DFT results

* TaRh3H [Pm-3m]: anisotropic Eliashberg theory in PBEsol Tc (aniso. Eliashberg) 0.0 K
* PaP [Fm-3m]: anisotropic Eliashberg theory in PBEsol Tc (aniso. Eliashberg) 0.0 K
* ZnAl2 [P-3m1]: anisotropic Eliashberg theory in PBEsol Tc (aniso. Eliashberg) 1.6 K
* RaAgO2 [P4/mmm]: anisotropic Eliashberg theory in PBEsol Tc (aniso. Eliashberg) 0.0 K